DFT results

Within HSE, AgTa2F11 in Ibam is found to have a calculated minimum vertical gap between the valence and conduction bands of 4.75 eV, a calculated SOC-corrected band gap of 4.46 eV and a calculated direct band gap with SOC of 4.50 eV.
Y4N2SeS2 in C2/m (temperature: 600 K) was studied in r²SCAN, where its frequency at which the normalised accumulated lattice thermal conductivity for 100 nm crystallites reaches 50% equals 76 cm^-1 and its frequency at which the normalised accumulated lattice thermal conductivity for 100 nm crystallites reaches 90% equals 259 cm^-1.
Within r²SCAN, InGa4Bi in P6/mmm is found to have a formation energy of 0.14 eV per atom.
YCu2P2 in P-3m1 was studied in the RPA on a reaction (on r²SCAN's orbitals, with some energies from r²SCAN) (remark: with the correction of another form of a product), where its energy released on reaction with solid S (RPA) equals 1.73 eV per S atom.
Mg2VSbO6 in R3 was studied in r²SCAN, where its K/μ equals 2.10, its longitudinal sound velocity equals 7.79 km s⁻¹, its transverse sound velocity equals 4.21 km s⁻¹, its average sound velocity equals 4.69 km s⁻¹, its θ_D equals 637 K and its minimal lattice thermal conductivity (k_min) equals 1.9 W/m·K.
Within r²SCAN+SOC, Mg2ScPd3 in P4/mmm is found to have a formation energy of -0.80 eV per atom.
Within r²SCAN and HSE06, Sr2Ag(PO4)2 in C2/m is found to have an ε_s of 7.5.
NdThCo4 in Pmmm was studied in r²SCAN, where its ρ_calc equals 9.01 g/cc, its decomposition energy ΔE_d (compound minus competing phases) equals 24 meV atom⁻¹ and its N(E_F) equals 0.66 per eV per atom.
Within r²SCAN, La2Cu3Si in Fmmm is found to have a ħω_p (intraband, unscreened) of 2.98 eV, an unscreened plasma energy (minimum over polarisation directions) of 2.52 eV, a position of the lowest plasmon resonance of 12.62 eV, a plasmonic quality factor −ε_1/ε_2 at 633 nm of 0.52, a solar absorptivity of the opaque material of 40 % and a VLT (10 nm film) of 38 %.
KZn2(BO3)Cl2 in R32 (temperature: 300 K) was studied in r²SCAN, where its third- to second-order force ratio F_3/F_2 in percent at classical thermal displacements equals 18.
Fe2GeO5 in Cmcm was studied in r²SCAN+U, where its effective mass of holes in the a direction equals 1.5 m₀, its hole mass along the b-axis equals 3.7 m₀ and its hole effective mass along the c axis equals 8.3 m₀.
LaY2Co2B2O3 in I4/mmm (biaxial ε_∥ = +0.5%, (001) plane) was studied in r²SCAN, where its out-of-plane strain normal to (001) equals -0.453 %.